Simulation summary

NiMnCr2O6 (space group R3) by r2SCAN+U -> energy above competing phases 18 meV/atom
AgMoO2(AsO4) (space group Pnma) by r2SCAN -> energy above competing phases 7 meV/atom
Ga4Al2O9 (space group C2/m) by r2SCAN -> energy above competing phases 5 meV/atom
Li4(BH4)Cl3 (space group Cc) by r2SCAN -> energy above competing phases 9 meV/atom
Zr4RhAs (space group I422) by r2SCAN+rVV10 -> energy above competing phases 47 meV/atom, states at Fermi level 0.72 per eV per atom
Mn3Fe2WO9 (space group P6_3cm) by r2SCAN -> energy above competing phases 65 meV/atom
Cs2AuF (space group Pmmm) by r2SCAN+rVV10 -> energy above competing phases 33 meV/atom
Rb3(PF6)2I (space group R-3c) by r2SCAN+rVV10 -> energy above competing phases 14 meV/atom
strontia (SrO) (space group P6_3/mmc) by optB86b-vdW -> energy above competing phases 88 meV/atom
TlAlCrF7 (space group Cmcm) by r2SCAN+rVV10 -> energy above competing phases 27 meV/atom
Mg2OsSi (space group P6_3/mmc) by r2SCAN -> energy above competing phases 17 meV/atom, states at Fermi level 0.58 per eV per atom
Gd2GaGe2 (space group P4/mbm) by r2SCAN -> energy above competing phases 49 meV/atom, states at Fermi level 0.47 per eV per atom
BaLaPt2 (space group Pmmn) by r2SCAN -> energy above competing phases 17 meV/atom, states at Fermi level 0.59 per eV per atom
Rb2TlIn2 (space group I4/mmm) by r2SCAN+rVV10 -> energy above competing phases -14 meV/atom
YMo3O6 (space group R3) by r2SCAN+U -> energy above competing phases 46 meV/atom
CuFeVS4 (space group P-42c) by r2SCAN -> energy above competing phases 77 meV/atom